Computed values

DFT-r2SCAN predicts that PdGe2Te4 (R-3m, rhombohedral) has a density of 6.68 g/cm³, a cohesive energy of 3.15 eV/atom and a states at Fermi level of 0.51 per eV per atom. DFT-r2SCAN predicts that rubidium potassium lead bromide (RbKPbBr4) (Imma, orthorhombic) has a density of 3.55 g/cm³, an energy above competing phases of 47 meV/atom and a cohesive energy of 2.96 eV/atom. DFT-r2SCAN predicts that potassium barium niobium oxide (KBaNbO4) (Cmc2_1, orthorhombic) has a density of 5.01 g/cm³, an energy above competing phases of 15 meV/atom and a cohesive energy of 5.82 eV/atom. DFT-r2SCAN gives Ir2ZrSi (P63/mmc) a density of 12.97 g/cm³, a cohesive energy of 7.07 eV/atom and a states at Fermi level of 0.58 per eV per atom. r2SCAN+rVV10 gives sodium lead fluoride (NaPbF3) (Cmcm, orthorhombic) a density of 6.51 g/cm³, an energy above competing phases of 31 meV/atom and a cohesive energy of 4.10 eV/atom. DFT-r2SCAN gives Cs2AgMnF6 (P42/mnm) a density of 5.18 g/cm³ and a cohesive energy of 3.94 eV/atom. r2SCAN+U gives cesium vanadium oxide (Cs3VO4) (Fmm2, orthorhombic) (spin polarisation off) a density of 4.56 g/cm³. DFT-r2SCAN predicts that HT-LiCoO2 has a density of 5.12 g/cm³, an energy above competing phases of -53 meV/atom and a cohesive energy of 4.75 eV/atom. In experiments on it, the density is 5.05 g/cm³ (layered rhombohedral). r2SCAN+rVV10 predicts that CsRbBr5Cl (R3m, rhombohedral) has a density of 4.03 g/cm³, an energy above competing phases of 22 meV/atom and a cohesive energy of 2.41 eV/atom. DFT-r2SCAN predicts that cesium palladium antimonide (Cs3PdSb) (Cmcm, orthorhombic) has a density of 4.55 g/cm³, an energy above competing phases of 73 meV/atom and a cohesive energy of 2.10 eV/atom. DFT-r2SCAN predicts that potassium copper manganese fluoride (K4Cu3MnF12) (P4_2/mmc, tetragonal) has a density of 3.89 g/cm³, an energy above competing phases of -1 meV/atom and a cohesive energy of 3.99 eV/atom. DFT-r2SCAN predicts that Zn3TaO3F5 (Pmm2, orthorhombic) has a density of 6.26 g/cm³, an energy above competing phases of 8 meV/atom and a cohesive energy of 4.77 eV/atom. DFT-PBEsol gives Ti2CuGa intermetallic (P4/mmm, tetragonal) a density of 6.591 g/cm³, a mean distance to the nearest neighbour of 2.681 Å, a lattice constant a of 2.796 Å, a lattice constant c of 7.380 Å and a mean distance from the Ga site to its 12 nearest neighbours of 2.766 Å. DFT-PBE predicts that ScHfCu (I4mm) has a density of 8.27 g/cm³, an energy above competing phases of 84 meV/atom, a cohesive energy of 4.79 eV/atom and a states at Fermi level of 1.47 per eV per atom. DFT-r2SCAN predicts that AgCo2SeCl3 (P222_1, orthorhombic) has a density of 3.79 g/cm³. DFT-r2SCAN gives K2Pb2Ge2O7 (R-3m, rhombohedral) a density of 5.02 g/cm³, an energy above competing phases of 49 meV/atom and a cohesive energy of 4.40 eV/atom.